Compound	Space group	System	Theory	Work function Φ [eV]
ReGe$_{2}$	Pnma	(210) surface plane	DFT (r2SCAN)	4.80
RePt$_{2}$	Immm	(013) surface plane	DFT (r2SCAN)	5.60